Calculated properties

KGeSiH [P6₃mc] by r2SCAN -> theoretical band gap 1.82 eV
NaCl-type cadmium telluride by WC -> theoretical band gap 0.00 eV [experimental value: CdTe (cubic, F-43m): band gap = 1.45 eV]